Calculated properties

Task: estimate the r2SCAN+rVV10 result for a (0001)-oriented surface of Y4Se2S in R-3m (terminated by Y over Se).
Answer: outward displacement of the outermost Y atoms relative to the slab centre -0.11 Å

Q: What does r2SCAN+U give for a (100)-oriented surface of SrV3O7 in Pnma (terminated by 2 O over O)?
A: The outward displacement of the outermost O atoms relative to the slab centre is 0.10 Å.

Task: estimate the DFT-r2SCAN result for a (0001)-oriented surface of AlRhO3 in P6_3/mmc (terminated by a half layer of AlO over O).
Answer: outward displacement of the outermost O atoms relative to the slab centre 0.33 Å and outward displacement of the outermost Al atoms relative to the slab centre -0.33 Å

Task: estimate the DFT-r2SCAN result for a (0001)-oriented surface of niobium monosulfide in P-6m2 (terminated by a half layer of S over Nb).
Answer: outward displacement of the outermost S atoms relative to the slab centre -0.14 Å

Task: estimate the DFT-r2SCAN result for the (0001) surface of Zr5Sn3P in P63/mcm (ending in half a plane of Zr2P over Zr3Sn3).
Answer: outward displacement of the outermost Zr atoms relative to the slab centre -0.21 Å and outward displacement of the outermost P atoms relative to the slab centre 0.08 Å

Task: estimate the DFT-r2SCAN result for the (100) surface of pyrite FeS2 in Pa-3 (ending in S over Fe).
Answer: outward displacement of the outermost S atoms relative to the slab centre -0.02 Å

Task: estimate the r2SCAN+U result for the (11-20) surface of NiInGaF6 in P312 (ending in F over F and F).
Answer: outward displacement of the outermost F atoms relative to the slab centre -0.10 Å

Q: What does r2SCAN+rVV10 give for the (130) surface of K2NaInSb2 in Cmce (ending in K over Sb, K, NaIn, Sb, K and Sb)?
A: The outward displacement of the outermost K atoms relative to the slab centre is -0.13 Å.

Task: estimate the DFT-r2SCAN result for a (001)-oriented surface of Ni9AlB8 in Cmcm (terminated by a half layer of Ni over 2 B).
Answer: outward displacement of the outermost Ni atoms relative to the slab centre -0.41 Å

Q: What does DFT-r2SCAN give for a (102)-oriented surface of monoclinic silver antimony sulfide in C2/c (terminated by S over S and Ag2Sb2)?
A: The outward displacement of the outermost S atoms relative to the slab centre is -0.29 Å.

Q: What does DFT-r2SCAN give for a (0001)-oriented surface of ZrNb3C4 in R-3m (terminated by a half layer of Nb over C, Nb, C and Zr)?
A: The outward displacement of the outermost Nb atoms relative to the slab centre is -0.29 Å.

Q: What does DFT-r2SCAN give for a (103)-oriented surface of Sr2Ca2P2O in I4/mmm (terminated by a half layer of Sr2Ca over P)?
A: The outward displacement of the outermost Sr atoms relative to the slab centre is -0.44 Å and the outward displacement of the outermost Ca atoms relative to the slab centre is -0.21 Å.